Simulation summary

HSE06 with spin–orbit coupling predicts that electrons in CdIn2GeAs4 (I-42m) has a maximum power factor divided by relaxation time at 300 K of 0.69 ×10¹⁰ W/(m K² s), a maximum power factor divided by relaxation time at 600 K of 1.9 ×10¹⁰ W/(m K² s) and a maximum power factor divided by relaxation time at 900 K of 3.6 ×10¹⁰ W/(m K² s).

r²SCAN predicts that BaSrMo2O8 (I-4m2) has a magnitude of the Sr quadrupole coupling constant of 11.6 MHz and a Sr NQR frequency ν_NQR (highest line) of 1.94 MHz.

r²SCAN predicts that a neutral Mn-on-Ni antisite (site 2 of 2) in MnNi3 (I4/mmm) (32-atom cell, Mn-rich) (remark: not the ground state; doubtful: the run may have ended in a false, metastable or unconverged electronic or spin state) has an energy of formation of -0.13 eV.

r2SCAN+U gives CuCo2O4 (Imma) (at 300 K) a third- to second-order force ratio F3/F2 in percent at classical thermal displacements of 16, a four-phonon share of heat-carrying phonon scattering in per cent of 3 and a Wigner coherence term as a percentage of total κL of 1.

GGA-PBEsol gives BaMg2AsBi (P3m1) a lowest optical-branch frequency at the BZ center (negative for an imaginary mode) of 67.42 1/cm.

LDA gives ScNbO4 (Cmmm) (+0.8% uniaxial strain along [100]) a volume per atom of 11.6 Å3/atom.

HISS gives C6H4BCl3N2Se (C2/m) (at 3 GPa) a calculated Eg^dir of 2.207 eV.

r2SCAN+rVV10 predicts that SrCaSe2 (R-3m) (remark: without LO-TO splitting) has an ω_max(Γ) of 225 1/cm.